Calculated properties

We ran PET-OMat-S (machine-learned potential) on TiSi3O8 (P-4m2) and found that its cell volume V is 228.3 Å³, its number of formula units Z is 1 and its volume per atom is 19.03 Å³. When Al1 K3 O4 Zn1 (I222, #23) is calculated with DFT (r2SCAN), the cell volume is 332.5 Å³ and the number of atoms in the cell is 18. We ran SevenNet-l3i5 (machine-learned potential) on Al2SnO5 (P-1) and found that its unit cell volume (32 atoms) is 350.2 Å³. We ran WC on cubic BaF2 and found that its unit cell volume (12 atoms) is 233.3 Å³. When CuCd2 (Fm-3m) is calculated with HISS, the unit cell volume (12 atoms) is 247.5 Å³. We ran DFT (PBEsol) on Al2 O6 Sc1 Ti1 (R3, #146) and found that its conventional cell volume (hexagonal axes, Z = 3) is 288.7 Å³. We ran DFT (PBE) on Al2 Ga1 In2 Sb5 (C2, #5) and found that its cell volume V is 656.8 Å³ and its number of formula units Z is 2. When Ruddlesden-Popper Ba2ZrO4 (I4/mmm) is calculated with DFT (PBEsol) (remark: doubtful), the volume of the conventional unit cell is 233.0 Å³ and the number of formula units Z is 2. We ran PET-OMat-S (machine-learned potential) on Ga1 In1 Lu2 O6 (P-6m2, #187) and found that its volume of the unit cell (10 atoms) is 130.9 Å³ and its volume per atom is 13.09 Å³. We ran GFN1-xTB (tight binding) on In5PAs4 (R3m) and found that its conventional cell volume (hexagonal axes) is 832.8 Å³, its number of formula units Z is 3 and its volume per atom is 27.76 Å³. When Eu3Rh9Pb3Ge2 (P-62m) is calculated with PBE+U, the unit cell volume is 321.3 Å³ and the number of atoms in the cell is 17. When Cu2 Ge1 Mg5 (I4/mcm, #140) is calculated with DFT (r2SCAN), the volume of the unit cell is 588.5 Å³ and the number of formula units Z is 4. We ran PET-OMat-S (machine-learned potential) on Ca1 Ge1 H1 Ni1 (P4/nmm, #129) and found that its cell volume is 122.9 Å³, its number of atoms in the cell is 8 and its volume per atom is 15.36 Å³. We ran PET-OMat-S (machine-learned potential) on Au3 Bi1 In1 Ni1 (P3m1, #156) and found that its cell volume V (6 atoms) is 120.8 Å³. When C10H14O2 (P2_1, #4) is calculated with r²SCAN+rVV10, the unit cell volume is 437.3 Å³ and the number of atoms in the cell is 52. We ran mBEEF on Ge1 Ni8 Sn1 Y2 (Immm, #71) and found that its volume of the unit cell is 343.3 Å³ and its number of formula units Z is 2.